DFT results

Task: estimate the MACE-MPA-0 (machine-learned potential) result for rhombohedral MgGeCSe (R3m).
Answer: conventional cell volume (hexagonal axes) 243.1 Å³, number of formula units Z 3 and volume per atom 20.26 Å³